DFT results

compound, space group, method, result
C₄H₁₂N₂O₁₀Se₂V₂, "P2₁/c, no. 14", r2SCAN+rVV10, hole density of states mass 7.2 m_e; effective density of valence states at 300 K 4.8e+20 per cm³; distance to the next valence band 0.00 eV
Y₂MgHf, "P4/mmm, no. 123", r²SCAN, shear modulus 32.3 GPa; Young's modulus 79.7 GPa; Poisson ratio 0.23; density 5.76 g/cm³; hydrostatic bulk modulus 50.0 GPa; universal anisotropy index 1.3
Zr₂SnS₂Se₄, "P3m1, no. 156", rVV10, theoretical band gap 0.27 eV
C₂₀H₄₄Li₂N₄, "P-1, no. 2", r2SCAN+rVV10, elastic constant (C24) 3.1 GPa; elastic constant (C25) 1.3 GPa; elastic constant (C26) -1.6 GPa; elastic constant (C34) 0.8 GPa; elastic constant (C35) -2.0 GPa; elastic constant (C36) -0.7 GPa